Formula; Space group; Case; Theory; Remark; Result
Cu2In2Se3S; C2; Sn on In's site, in the growth that favours it most; r²SCAN with HSE06 band edges; further charges may be stable; "formation energy in the +1 charge state with the Fermi level at the valence band maximum -0.20 eV; formation energy in the -1 charge state with the Fermi level at the valence band maximum 1.96 eV"
As2Ca2Mg; Cmc21; Se dopant on an As site, 4a site (0, 0.18, 0.75), most favorable growth conditions for the defect; r²SCAN+rVV10 with HSE06 band edges; -; "formation energy in the +1 charge state with the Fermi level at the valence band maximum -0.49 eV; formation energy in the 0 charge state with the Fermi level at the valence band maximum 1.38 eV; formation energy in the -1 charge state with the Fermi level at the valence band maximum 3.77 eV"
Ga2SSi; I-42d; B dopant on a Si site, optimal growth conditions for forming the defect; r²SCAN with HSE06 band edges; -; "formation energy in the 0 charge state with the Fermi level at the valence band maximum 1.65 eV; formation energy in the -1 charge state with the Fermi level at the valence band maximum 1.70 eV"
O3SnTi; P21/m; Sn self-interstitial, optimal growth conditions for forming the defect; r²SCAN+rVV10 with HSE06 band edges; further charges may be stable; "formation energy in the +2 charge state with the Fermi level at the valence band maximum 0.27 eV; formation energy in the +1 charge state with the Fermi level at the valence band maximum 2.14 eV; formation energy in the 0 charge state with the Fermi level at the valence band maximum 4.36 eV"
KSb; P21/c; O dopant on a Sb site, Wyck. 4e, frac. coords 0.32 0.6 0.29, defect's lowest-energy growth limit; r²SCAN+rVV10 with HSE06 band edges; -; "formation energy in the +1 charge state with the Fermi level at the valence band maximum 1.44 eV; formation energy in the 0 charge state with the Fermi level at the valence band maximum 1.78 eV; formation energy in the -1 charge state with the Fermi level at the valence band maximum 2.36 eV"
Mg3TeO6; R3; Li on Mg's site, site 3a at 0 0 0.49, in the growth that favours it most; r²SCAN with HSE06 band edges; further charges may be stable; "formation energy in the 0 charge state with the Fermi level at the valence band maximum 1.54 eV; formation energy in the -1 charge state with the Fermi level at the valence band maximum 3.35 eV"
SrLu2O4 (strontium lutetium oxide); Pnma; F dopant on an O site, Wyckoff 4c, x = 0.48, y = 0.25, z = 0.28, in the chemical potential limit that most favors the defect; r²SCAN with HSE06 band edges; -; "formation energy in the +1 charge state with the Fermi level at the valence band maximum -3.47 eV; formation energy in the 0 charge state with the Fermi level at the valence band maximum 1.80 eV"
cerussite (lead carbonate); Pnma; Tl dopant on a Pb site, optimal growth conditions for forming the defect; r²SCAN with HSE06 band edges; further charges may be stable; formation energy in the -1 charge state with the Fermi level at the valence band maximum 2.16 eV
AlGaInSb3; Imm2; Ga-site vacancy, optimal growth conditions for forming the defect; r²SCAN+rVV10 with HSE06 band edges; -; "formation energy in the +1 charge state with the Fermi level at the valence band maximum 1.43 eV; formation energy in the 0 charge state with the Fermi level at the valence band maximum 1.92 eV; formation energy in the -2 charge state with the Fermi level at the valence band maximum 2.73 eV; formation energy in the -3 charge state with the Fermi level at the valence band maximum 3.29 eV"
GaS (gallium(II) sulfide); P-6m2; P dopant on a S site, Wyckoff position 2i (2/3, 1/3, 0.15), at the chemical potential limit that most favours the defect; r²SCAN+rVV10 with HSE06 band edges; -; "formation energy in the 0 charge state with the Fermi level at the valence band maximum 1.50 eV; formation energy in the -1 charge state with the Fermi level at the valence band maximum 2.03 eV"
CdHgSeTe; R3m; Hg on the Cd site, optimal growth conditions for forming the defect; r²SCAN+rVV10 with HSE06 band edges; -; formation energy in the 0 charge state with the Fermi level at the valence band maximum -0.04 eV
La3CuGeSe7; P63; Sb on Ge's site, in the growth that favours it most; r²SCAN+rVV10 with HSE06 band edges; -; "formation energy in the +1 charge state with the Fermi level at the valence band maximum -0.43 eV; formation energy in the 0 charge state with the Fermi level at the valence band maximum 0.69 eV; formation energy in the -1 charge state with the Fermi level at the valence band maximum 2.04 eV"
AlBaFO4Sr2; I4/mcm; N dopant on an O site, optimal growth conditions for forming the defect; r²SCAN with HSE06 band edges; -; "formation energy in the +2 charge state with the Fermi level at the valence band maximum -0.80 eV; formation energy in the +1 charge state with the Fermi level at the valence band maximum 0.35 eV; formation energy in the 0 charge state with the Fermi level at the valence band maximum 1.55 eV; formation energy in the -1 charge state with the Fermi level at the valence band maximum 4.21 eV"
S4SiTl4; Cc; Si-site vacancy, optimal growth conditions for forming the defect; r²SCAN+rVV10 with HSE06 band edges; further charges may be stable; "formation energy in the +2 charge state with the Fermi level at the valence band maximum -0.67 eV; formation energy in the +1 charge state with the Fermi level at the valence band maximum 0.21 eV; formation energy in the 0 charge state with the Fermi level at the valence band maximum 0.78 eV; formation energy in the -2 charge state with the Fermi level at the valence band maximum 2.96 eV; formation energy in the -4 charge state with the Fermi level at the valence band maximum 6.06 eV"
Bi10Mo3O24; C2; Bi-site vacancy, Wyckoff 4c, x = 0.24, y = 0.48, z = 0.81, in the chemical potential limit that most favors the defect; r²SCAN with HSE06 band edges; further charges may be stable; "formation energy in the +1 charge state with the Fermi level at the valence band maximum 1.35 eV; formation energy in the 0 charge state with the Fermi level at the valence band maximum 3.01 eV; formation energy in the -1 charge state with the Fermi level at the valence band maximum 4.77 eV; formation energy in the -3 charge state with the Fermi level at the valence band maximum 7.76 eV"
O4Sc2Zn; Fd-3m; N dopant on an O site, optimal growth conditions for forming the defect; r²SCAN with HSE06 band edges; -; "formation energy in the +1 charge state with the Fermi level at the valence band maximum 1.66 eV; formation energy in the 0 charge state with the Fermi level at the valence band maximum 3.15 eV; formation energy in the -1 charge state with the Fermi level at the valence band maximum 5.21 eV"